First-principles data

## AuIn2 (Fm-3m)
PBE results
volume of the unit cell (12 atoms): 299.8 Å³